First-principles data

wurtzite gallium antimonide (space group P6_3mc, hexagonal)
functional: r2SCAN meta-GGA
unit cell volume (4 atoms): 115.3 Å³

Al3ScZr2 (space group Imma, orthorhombic)
functional: r2SCAN meta-GGA
unit cell volume (Z = 4): 461.6 Å³
volume per atom: 19.23 Å³

Sr4AlGe3 (space group Pmm2)
functional: r2SCAN meta-GGA
unit cell volume (Z = 1): 238.9 Å³

Ga3O3(BO3) (space group P63/m)
functional: r2SCAN meta-GGA
unit cell volume (Z = 2): 201.8 Å³
volume per atom: 10.09 Å³

GeHgS (space group Pmmn, orthorhombic)
functional: r²SCAN+rVV10
unit cell volume (6 atoms): 142.6 Å³

CoHfRh2 (space group P4/mmm, tetragonal)
functional: GGA-PBEsol
unit cell volume (4 atoms): 56.01 Å³

BaAl2ZrO6 (space group I-42m)
functional: rSCAN
unit cell volume (Z = 2): 215.5 Å³

α-cristobalite silicon dioxide
functional: r2SCAN meta-GGA
unit cell volume: 170.9 Å³
number of atoms in the cell: 12

O6PbRu2Sn (space group R3, rhombohedral)
functional: GGA-PBE
remark: doubtful: it relaxed to a cell whose proportions differ from the given one's by over 8%
unit cell volume (hexagonal axes, 30 atoms): 376.0 Å³
volume per atom: 12.53 Å³

GaLu3O6 (space group Cm)
functional: GGA-PBEsol
unit cell volume (Z = 2): 263.5 Å³

Al3AsInP3 (space group R3m, rhombohedral)
functional: r2SCAN meta-GGA
unit cell volume (hexagonal axes, 24 atoms): 536.6 Å³

cubic barium tin oxide
functional: GGA-PBEsol
unit cell volume (Z = 1): 70.19 Å³

BaGdBr5 (space group C2/c)
functional: PBE+U
unit cell volume (Z = 4): 884.0 Å³
volume per atom: 31.57 Å³

Cd2La3Zn (space group P4/mmm, tetragonal)
functional: HSE06 hybrid DFT
unit cell volume: 176.4 Å³
number of atoms in the cell: 6

CsRbS (space group R-3m, rhombohedral)
functional: DFT-LDA
unit cell volume (hexagonal axes, 18 atoms): 680.4 Å³

Cd3Hg3S5Se (space group P3m1, trigonal)
functional: MACE-MPA-0 (machine-learned potential)
unit cell volume (12 atoms): 328.1 Å³
volume per atom: 27.34 Å³

Bi6Mo2O18Te (space group P1, triclinic)
functional: r2SCAN meta-GGA
unit cell volume: 737.1 Å³
number of atoms in the cell: 54
volume per atom: 13.65 Å³

CdHg5S2Se4 (space group P1, triclinic)
functional: PET-OMAD-S (machine-learned potential)
unit cell volume (Z = 1): 329.7 Å³

ternary skutterudite Ge3Ir2Se3 (space group R-3, rhombohedral)
functional: r²SCAN+rVV10
unit cell volume (hexagonal axes): 1896 Å³
number of atoms in the cell: 96
volume per atom: 19.75 Å³

zirconium monosulfide (space group P4/nmm, tetragonal)
functional: GGA-PBEsol
unit cell volume: 69.12 Å³
number of formula units Z: 2

LuS (space group P63/mmc)
functional: GGA-PBEsol
unit cell volume (4 atoms): 76.43 Å³

AsGa8N4P2Sb (space group Cm, monoclinic)
functional: HSE06 hybrid DFT
unit cell volume: 535.2 Å³
number of formula units Z: 2
volume per atom: 16.72 Å³

In2OS5Si2 (space group Cm, monoclinic)
functional: HSE06 hybrid DFT
unit cell volume (20 atoms): 407.0 Å³

SSe2Zn3 (space group P6_3mc, hexagonal)
functional: PET-OMAD-S (machine-learned potential)
unit cell volume (Z = 2): 255.6 Å³

SnNb2O6 (space group C2/c)
functional: r2SCAN meta-GGA
unit cell volume (36 atoms): 469.1 Å³
volume per atom: 13.03 Å³

Mo2N3W (space group P-6m2, hexagonal)
functional: GGA-PBE
unit cell volume: 121.0 Å³
number of atoms in the cell: 12
volume per atom: 10.08 Å³

BiGaIn4P4 (space group Imm2, orthorhombic)
functional: optB88-vdW
unit cell volume: 550.3 Å³
number of atoms in the cell: 20

Bi8S7Te5 (space group Pm, monoclinic)
functional: GGA-PBE
unit cell volume: 632.6 Å³
number of formula units Z: 1

GaPt6Ta (space group Amm2, orthorhombic)
functional: GGA-PBEsol
unit cell volume (Z = 6): 725.5 Å³

HfMoN2 (space group P-6m2, hexagonal)
functional: PET-OMAD-S (machine-learned potential)
unit cell volume: 42.10 Å³
number of atoms in the cell: 4

As2In3Sb (space group Cm, monoclinic)
functional: GGA-PBEsol
unit cell volume (Z = 2): 364.1 Å³

PtS4Zr (space group P2/m, monoclinic)
functional: PBE+D3(BJ)
unit cell volume (6 atoms): 118.1 Å³